Calculated properties

| Compound | Space group | Method | Remark | Net magnetic moment [μB/formula unit] |
|---|---|---|---|---|
| K2GeP2 | Ibam | HSEsol | - | 0.00 |
| Ti4RuCoCu2 | P4mm | HISS | another spin order may be lower | 1.65 |